| formula | space group | system | method | result |
|---|---|---|---|---|
| AgInSeS | Cc | - | HSE | calculated minimum direct energy gap 1.22 eV; calculated electronic band gap Eg with SOC included 1.20 eV |
| BaAc2H8 | Immm | - | r²SCAN | convex hull distance ΔE_hull 0.0 meV/atom; cohesive energy 3.19 eV atom⁻¹; mass density 6.31 g/cm³; formation energy per atom including spin-orbit coupling -0.666 eV atom⁻¹ |
| (111)-oriented cubic antiperovskite PdCu3N surface | - | N-terminated, with PdCu3 beneath | r²SCAN | vacuum work function 5.88 eV |
| Mo2AlSi3 | P1 | - | r²SCAN | resistivity × MFP, worst axis 42.6 ×10⁻¹⁶ Ω m² |
| Y3Ag3ZrSe8 | R-3m | - | r²SCAN | r2SCAN band gap without spin-orbit coupling 1.36 eV |
| Ta2NbP | Cmcm | - | r²SCAN | partial DOS of Ta 5d states at EF per eV and Ta atom 0.43; partial DOS of Nb 4d states at EF per eV and Nb atom 0.60; partial DOS of P 3p states at EF per eV and P atom 0.055 |
| Nb12Sn3As | Pmmm | - | r²SCAN | As 4s orbital occupancy per atom 1.5; barycentre of the filled part of the As 4s band referenced to the Fermi energy -11.97 eV; As 4p orbital occupancy per atom 3.5; barycentre of the filled part of the As 4p band referenced to the Fermi energy -4.36 eV |
| Y2TlTe | Cmcm | - | r²SCANh | calculated band gap 0.00 eV |